Calculated properties

Calculations on monoclinic CaPb2O2Br2 (No. 12) with r2SCAN+rVV10 yield a calculated derivative of the smallest direct gap with respect to ln V of 1.77 eV and a bulk modulus −V(∂P/∂V) of 26.1 GPa.